First-principles data

1. TiVS2Se2 (P-3m1, #164): r2SCAN+rVV10 (remark: another spin order may be lower) magnetic moment 1.03 μB/formula unit
2. W3CoB3 (Cmcm, #63): r2SCAN magnetic moment 0.00 μB/formula unit
3. Cr6In6P2N (C2/m, #12): r2SCAN (remark: another spin order may be lower) magnetic moment 17.76 μB/formula unit
4. CeCuOS (P4/nmm, #129): BEEF-vdW magnetic moment 1.0 μB/formula unit
5. Sc4Be3Ge4 (Pmm2, #25): r2SCAN magnetic moment 0.00 μB/formula unit
6. Nb3CrC4 (Pm-3m, #221): AM05 (remark: another spin order may be lower) magnetic moment 2.06 μB/formula unit
7. Pb2FeMoO6 (C2/m, #12): r2SCAN (remark: other calculations of this phase find no net moment) magnetic moment 4.0 μB/formula unit
8. LuRhIn (Pnma, #62): r2SCAN magnetic moment 0.00 μB/formula unit
9. In2SiO5 (I41/amd): r2SCAN magnetic moment 0.00 μB/formula unit
10. CsKNaUCl6 (F-43m, #216): OFR2 (remark: another spin order may be lower) magnetic moment 3.0 μB/formula unit
11. Li2UO4 (Cmce): r2SCAN magnetic moment 0.00 μB/formula unit
12. Cu2Fe2TeO6 (C2/m, #12): SOGGA (remark: another spin order may be lower) magnetic moment 8.04 μB/formula unit
13. BaHCl (P4/nmm, #129): rev-vdW-DF2 magnetic moment 0.00 μB/formula unit
14. Nb2Cr3Al (R-3m, #166): r2SCAN magnetic moment 0.00 μB/formula unit
15. IrBe (Pm-3m, #221): PBE magnetic moment 0.00 μB/formula unit
16. Co3Ni (Imm2): PBEsol magnetic moment 5.49 μB/formula unit